DFT results

Rb3Bi2USe6 (C2/m) by r²SCAN+rVV10 shifted to the HSE06 gap → refractive index approximately perpendicular to (001) at a wavelength of 589 nm 2.61, principal refractive index at 589 nm (12° from a) 2.91, principal refractive index at 589 nm (11° from b) 2.94
C3H6BrLiN2 (P21/c) by r²SCAN+rVV10 shifted to the HSE06 gap → principal refractive index at 589 nm (axis inclined 21° to c) 1.56, principal refractive index at 589 nm (30° from a) 1.60, refractive index n_b at 589 nm 1.72
Pb3MnBr6Cl2 (C2/m) by r²SCAN+U+rVV10 shifted to the HSE06 gap → principal refractive index at 589 nm (axis inclined 24° to c) 2.15, refractive index n_b at 589 nm 2.22, principal refractive index at 589 nm (21° from a) 2.26
ordered BaTe0.5Se0.5 (R3m) by r²SCAN+rVV10 shifted to the HSE06 gap → n(E ⊥ c) at 589 nm 2.41, n_c(589 nm) 2.51
Cd3AsI2Cl (Pm) by r²SCAN+rVV10 shifted to the HSE06 gap → refractive index along the a axis at 589 nm 2.49, refractive index n_b at 589 nm 2.59, refractive index at 589 nm normal to the ab plane 2.68
CsKCa2Bi2 (P4mm) by r²SCAN+rVV10 shifted to the HSE06 gap → n(E ⊥ c) at 589 nm 3.26, n_c(589 nm) 3.43
Ra2MgB6O12 (R-3) by r²SCAN shifted to the HSE06 gap → n(E ⊥ c) at 589 nm 1.72, n_c(589 nm) 1.63
BaLaInSe4 (P2_1/m) by r²SCAN+rVV10 shifted to the HSE06 gap → principal refractive index at 589 nm (axis inclined 45° to c) 2.68, refractive index n_b at 589 nm 2.72, principal refractive index at 589 nm (27° from a) 2.73
Cs2V4O9 (P4_2/m) by r²SCAN+U shifted to the HSE06 gap → n(E ⊥ c) at 589 nm 1.86, n_c(589 nm) 2.00
KLiAgCl3 (P2_1/m) by r²SCAN+rVV10 shifted to the HSE06 gap → refractive index at 589 nm nearly normal to the bc plane 1.73, principal refractive index at 589 nm (axis inclined 9° to c) 1.75, refractive index n_b at 589 nm 1.76
PbFe(TeO3)2 (C2/c) by r²SCAN+U+rVV10 shifted to the HSE06 gap → principal refractive index at 589 nm (34° from a) 2.15, refractive index n_b at 589 nm 2.22, principal refractive index at 589 nm (axis inclined 42° to c) 2.24
KAlGeO4 (P6_3) by r²SCAN shifted to the HSE06 gap → n(E ⊥ c) at 589 nm 1.58, n_c(589 nm) 1.57
AlC3NS2Cl5 (P-1) by r²SCAN+rVV10 shifted to the HSE06 gap → principal refractive index at 589 nm (46° from b) 1.54, principal refractive index at 589 nm (45° from b) 1.88, principal refractive index at 589 nm (axis inclined 47° to c) 2.74
C14H12ClNO (Pc) by r²SCAN+rVV10 shifted to the HSE06 gap → refractive index n_b at 589 nm 1.61, principal refractive index at 589 nm (axis inclined 10° to c) 1.93, principal refractive index at 589 nm (16° from a) 2.39
BeIn2Se4 (I-4) by r²SCAN+rVV10 shifted to the HSE06 gap → n(E ⊥ c) at 589 nm 2.93, n_c(589 nm) 2.78
ZrVSi2O7 (C2) by r²SCAN+U shifted to the HSE06 gap → principal refractive index at 589 nm (axis inclined 5° to c) 1.80, refractive index at 589 nm nearly normal to the bc plane 1.88, refractive index n_b at 589 nm 1.89